Within PBE, tetragonal SiSn [I-4m2] is found to have a cell volume of 87.66 Å³ and a number of formula units Z of 2.
OsTe2 [Pa-3] was studied in r2SCAN, where its cell volume (12 atoms) equals 267.2 Å³.
Within r2SCAN, monoclinic Cu3AsSe2S2 [C2] is found to have a cell volume (Z = 2) of 315.4 Å³ and a volume per atom of 19.71 Å³.
Within r2SCAN, Na3VS2Se2 [Cmm2] is found to have a cell volume (Z = 2) of 662.7 Å³.
hexagonal TaZn3 [P-6m2] was studied in PBEsol, where its cell volume (4 atoms) equals 60.75 Å³.
tetragonal Zr3ZnIn2 [P4/mmm] was studied in LDA, where its cell volume equals 115.9 Å³ and its number of atoms in the cell equals 6.
Within HSE06, cubic Co3Ge [Pm-3m] is found to have a cell volume of 49.07 Å³, a number of formula units Z of 1 and a volume per atom of 12.27 Å³.
Within r²SCAN+rVV10, orthorhombic NaFeO2·H2O [P212121] is found to have a cell volume of 278.3 Å³ and a number of formula units Z of 4.
orthorhombic CrAsSiO [Pmma] was studied in PET-OMat-S (machine-learned potential), where its cell volume (8 atoms) equals 124.0 Å³.
Within optB88-vdW, hexagonal LaIr3Si2 [P6/mmm] is found to have a cell volume of 103.5 Å³ and a number of atoms in the cell of 6.
Within PET-OMat-S (machine-learned potential), hexagonal ReMoO6 [P6/mmm] is found to have a cell volume (24 atoms) of 362.3 Å³.
Within PET-OMAD-S (machine-learned potential), TaVC2 [Pmmn] is found to have a cell volume (Z = 2) of 79.47 Å³ and a volume per atom of 9.934 Å³.
Within r2SCAN, tetragonal Lu3RhNi2 [P4/mmm] is found to have a cell volume of 107.4 Å³ and a number of atoms in the cell of 6.
tetragonal W4AlC [I422] was studied in MS-PBEl, where its cell volume equals 160.9 Å³ and its number of atoms in the cell equals 12.
orthorhombic HfTi3V2N6 [Pmm2] was studied in MACE-MPA-0 (machine-learned potential), where its cell volume equals 116.4 Å³, its number of formula units Z equals 1 and its volume per atom equals 9.700 Å³.
orthorhombic W2CrO9 [Cmmm] was studied in PET-OMat-S (machine-learned potential), where its cell volume (Z = 2) equals 362.4 Å³ and its volume per atom equals 15.10 Å³.
tetragonal La4ZrPb3O4 [I4mm] was studied in r2SCAN, where its cell volume (24 atoms) equals 587.7 Å³.
ScHf5O11(OH) [P21/c] was studied in r2SCAN, where its cell volume equals 833.7 Å³ and its number of atoms in the cell equals 76.
cubic BaMgGe [F-43m] was studied in SevenNet-l3i5 (machine-learned potential), where its cell volume (Z = 4) equals 397.0 Å³.
K2ReI6 [Fm-3m] was studied in r2SCAN (remark: not the ground state), where its cell volume equals 1472 Å³ and its number of atoms in the cell equals 36.
Within r²SCAN+rVV10, monoclinic MgMn2Rh2P4 [P21/m] is found to have a cell volume of 260.3 Å³ and a number of atoms in the cell of 18.
Within r²SCAN+U, Mn3O5 [P-1] is found to have a cell volume (16 atoms) of 165.4 Å³.
Sb2SiTe5 [R-3m] was studied in r²SCAN+rVV10, where its cell volume (hexagonal axes, Z = 3) equals 726.7 Å³.
Within MACE-MPA-0 (machine-learned potential), Hf2CN [R-3m] is found to have a cell volume (hexagonal axes, 12 atoms) of 143.5 Å³.